{"formula": "tetragonal AlHfIr2", "sg": "P4/mmm", "xc": "r2SCAN", "lightness (L*)": 72, "a* value": -1, "CIELAB yellow-blue coordinate b*": -5, "CIELAB chroma C*": 5}
{"formula": "tetragonal AgAu2Pt", "sg": "P4/mmm", "xc": "r2SCAN", "lightness (L*)": 82, "a* value": 0.00, "CIELAB yellow-blue coordinate b*": 5, "CIELAB chroma C*": 5}
{"formula": "ZrCo4Pt", "sg": "F-43m", "xc": "r2SCAN", "lightness (L*)": 77, "a* value": 2, "CIELAB yellow-blue coordinate b*": -3, "CIELAB chroma C*": 3}
{"formula": "monoclinic CuScZn11", "sg": "C2/m", "xc": "r2SCAN", "lightness (L*)": 82, "a* value": 2, "CIELAB yellow-blue coordinate b*": -3, "CIELAB chroma C*": 4}
{"formula": "Ti6RhSe2", "sg": "P-62m", "xc": "r2SCAN", "lightness (L*)": 81, "a* value": 1, "CIELAB yellow-blue coordinate b*": 6, "CIELAB chroma C*": 6}
{"formula": "orthorhombic Ag2O4Te", "sg": "Fddd", "xc": "r2SCAN", "lightness (L*)": 51, "a* value": -3, "CIELAB yellow-blue coordinate b*": 5, "CIELAB chroma C*": 6}
{"formula": "tetragonal AlSb3Ti2", "sg": "P-4m2", "xc": "r2SCAN", "lightness (L*)": 76, "a* value": 1, "CIELAB yellow-blue coordinate b*": -2, "CIELAB chroma C*": 2}
{"formula": "monoclinic COSc2", "sg": "C2/c", "xc": "r2SCAN", "lightness (L*)": 64, "a* value": -3, "CIELAB yellow-blue coordinate b*": 4, "CIELAB chroma C*": 5}
{"formula": "tetragonal PdSbSr", "sg": "I41md", "xc": "r2SCAN+rVV10", "lightness (L*)": 71, "a* value": 5, "CIELAB yellow-blue coordinate b*": 2, "CIELAB chroma C*": 5}
{"formula": "rhombohedral Ti3Zn4", "sg": "R-3", "xc": "r2SCAN", "lightness (L*)": 78, "a* value": 1, "CIELAB yellow-blue coordinate b*": 2, "CIELAB chroma C*": 2}
{"formula": "orthorhombic Au5RhY6", "sg": "Immm", "xc": "r2SCAN", "lightness (L*)": 67, "a* value": 6, "CIELAB yellow-blue coordinate b*": 5, "CIELAB chroma C*": 8}
{"formula": "CrMn2Pt", "sg": "P4/mmm", "xc": "r2SCAN", "lightness (L*)": 81, "a* value": 0.00, "CIELAB yellow-blue coordinate b*": 3, "CIELAB chroma C*": 3}
{"formula": "tetragonal Ag3La4Ni", "sg": "P4/mmm", "xc": "r2SCAN", "lightness (L*)": 77, "a* value": -5, "CIELAB yellow-blue coordinate b*": 7, "CIELAB chroma C*": 9}
{"formula": "hexagonal Al5Si", "sg": "P-62m", "xc": "r2SCAN", "lightness (L*)": 97, "a* value": 0.00, "CIELAB yellow-blue coordinate b*": 0.00, "CIELAB chroma C*": 0.00}
{"formula": "tetragonal B2Hf2InRu5", "sg": "P4/mbm", "xc": "r2SCAN", "lightness (L*)": 73, "a* value": 0.00, "CIELAB yellow-blue coordinate b*": -3, "CIELAB chroma C*": 3}
{"formula": "tetragonal In3NbPt12", "sg": "P4/mmm", "xc": "r2SCAN", "lightness (L*)": 84, "a* value": -2, "CIELAB yellow-blue coordinate b*": 5, "CIELAB chroma C*": 5}
{"formula": "ScRuCu2", "sg": "P4/mmm", "xc": "r2SCAN", "lightness (L*)": 82, "a* value": -1, "CIELAB yellow-blue coordinate b*": 2, "CIELAB chroma C*": 2}
{"formula": "cubic AlNi4Sc", "sg": "F-43m", "xc": "r2SCAN", "lightness (L*)": 77, "a* value": 3, "CIELAB yellow-blue coordinate b*": 3, "CIELAB chroma C*": 4}
{"formula": "rhombohedral Hf3Rh4Zn", "sg": "R-3m", "xc": "r2SCAN", "lightness (L*)": 67, "a* value": 3, "CIELAB yellow-blue coordinate b*": -2, "CIELAB chroma C*": 4}
{"formula": "monoclinic Au2Ba2Zn3", "sg": "C2/m", "xc": "r2SCAN", "lightness (L*)": 81, "a* value": 2, "CIELAB yellow-blue coordinate b*": 1, "CIELAB chroma C*": 2}
{"formula": "LaPt4Zn", "sg": "F-43m", "xc": "r2SCAN", "lightness (L*)": 78, "a* value": 0.00, "CIELAB yellow-blue coordinate b*": -3, "CIELAB chroma C*": 3}
{"formula": "hexagonal CaNi", "sg": "P63/mmc", "xc": "r2SCAN+rVV10", "lightness (L*)": 71, "a* value": 2, "CIELAB yellow-blue coordinate b*": -6, "CIELAB chroma C*": 6}
{"formula": "ErB2C2", "sg": "P4/mbm", "xc": "r2SCAN", "lightness (L*)": 61, "a* value": 17, "CIELAB yellow-blue coordinate b*": 14, "CIELAB chroma C*": 22}
{"formula": "rhombohedral BaInPd2", "sg": "R-3m", "xc": "r2SCAN", "lightness (L*)": 74, "a* value": -1, "CIELAB yellow-blue coordinate b*": 3, "CIELAB chroma C*": 3}
{"formula": "hexagonal SmTlZn", "sg": "P63/mmc", "xc": "r2SCAN", "lightness (L*)": 74, "a* value": 4, "CIELAB yellow-blue coordinate b*": 1, "CIELAB chroma C*": 4}
{"formula": "SrNb7O9", "sg": "P4/mmm", "xc": "r2SCAN", "lightness (L*)": 73, "a* value": -2, "CIELAB yellow-blue coordinate b*": 5, "CIELAB chroma C*": 5}
{"formula": "rhombohedral Au3CuZn4", "sg": "R-3m", "xc": "r2SCAN", "lightness (L*)": 83, "a* value": 7, "CIELAB yellow-blue coordinate b*": 3, "CIELAB chroma C*": 8}
{"formula": "CuInTiSe3", "sg": "P21/m", "xc": "r2SCAN", "lightness (L*)": 71, "a* value": 0.00, "CIELAB yellow-blue coordinate b*": 4, "CIELAB chroma C*": 4}
{"formula": "Y2FeB6", "sg": "Pbam", "xc": "r2SCAN", "lightness (L*)": 73, "a* value": 0.00, "CIELAB yellow-blue coordinate b*": 2, "CIELAB chroma C*": 2}
{"formula": "YScNi2Zn", "sg": "Imm2", "xc": "r2SCAN", "lightness (L*)": 77, "a* value": -2, "CIELAB yellow-blue coordinate b*": 1, "CIELAB chroma C*": 2}
{"formula": "tetragonal ScSn2", "sg": "I41/amd", "xc": "r2SCAN", "lightness (L*)": 81, "a* value": 2, "CIELAB yellow-blue coordinate b*": 3, "CIELAB chroma C*": 3}
{"formula": "cubic AgMgScY", "sg": "F-43m", "xc": "r2SCAN", "lightness (L*)": 69, "a* value": 6, "CIELAB yellow-blue coordinate b*": -6, "CIELAB chroma C*": 8}